1. tetragonal Cs₂CdO₂ in I4/mmm, no. 139: r2SCAN+rVV10 cell volume V 274.0 Å³, number of formula units Z 2, volume per atom 27.40 Å³
2. orthorhombic Cs₄AuBr₃ in Cmmm, no. 65: PBEsol cell volume V 737.0 Å³, number of formula units Z 2
3. tetragonal MnFeCo₃Pd₃ in P4mm, no. 99: MACE-MPA-0 (machine-learned potential) cell volume V 106.8 Å³, number of formula units Z 1
4. hexagonal TaNb₂N₃ in P6̄2m, no. 189: PBEsol cell volume V 63.90 Å³, number of atoms in the cell 6
5. C15 TaV2 in Fd-3m: r2SCAN cell volume V 358.0 Å³, number of atoms in the cell 24
6. MnTiO3 in R3c: MACE-MPA-0 (machine-learned potential) (remark: not the ground state) cell volume V (hexagonal axes) 343.5 Å³, number of formula units Z 6, volume per atom 11.45 Å³
7. orthorhombic MgMoMn₂B₄ in Pmmm, no. 47: PBEsol cell volume V (Z = 1) 75.93 Å³, volume per atom 9.491 Å³
8. tetragonal VNb in P4/nmm, no. 129: r2SCAN cell volume V (4 atoms) 62.65 Å³
9. trigonal Lu₂C in P3̄m1, no. 164: PET-OMat-S (machine-learned potential) cell volume V (Z = 1) 63.06 Å³, volume per atom 21.02 Å³
10. α-AlH₃: MACE-MPA-0 (a learned potential that was trained on PBE), at its own relaxed structure and not DFT's cell volume V (hexagonal axes) 214.6 Å³, number of atoms in the cell 24
11. trigonal AgPd₂AuSn₂ in P3m1, no. 156: PBEsol cell volume V 105.5 Å³, number of formula units Z 1
12. Al8CoPtNi2 in C2/m: PBEsol cell volume V 326.2 Å³, number of atoms in the cell 24